DFT results

Compound & Symmetry & System & Theory & Magnetic moment per atom [μB/atom] \\
\hline
La₂Cu₂O₅ (lanthanum copper oxide) & #55 & - & r2SCAN & 0.00 \\
LiCrS₂ (lithium chromium sulfide) & #12 & under 3 GPa pressure & PBEsol & 0.00 \\
NbTeF₂ & #191 & - & r2SCAN+rVV10 & 0.00 \\
Zr-Cu-Al compound Zr₂CuAl₅ & #55 & - & r2SCAN & 0.00 \\
RbCaMn₂I₈ (rubidium calcium manganese iodide) & #147 & - & r2SCAN+U+rVV10 & 0.75 \\
Ti3VTe8 & R-3m & - & r2SCAN+rVV10 & 0.14 \\
Sc2Au & Pnma & - & r2SCAN & 0.00 \\
CrFeRh14 & P4/mmm & - & r2SCAN & 0.05 \\